First-principles data

## Cs2Ca2PAs in P4mm, La substituting for Ca, 1 in 8
optB88-vdW results
remark: doubtful: it includes the strain energy of another functional's geometry
substitution energy: 0.90 eV

## ZnGa2SiAs4 in I-42m, In substituting for Ga, 1 in 10
HSE results
remark: doubtful: it includes the strain energy of another functional's geometry
substitution energy: 0.35 eV